First-principles data

| compound | space group | theory | unit cell volume (40 atoms) [Å³] | volume per atom [Å³] |
|---|---|---|---|---|
| Sr2AlNbO6 | Fm-3m | HSE | 469.5 | 11.74 |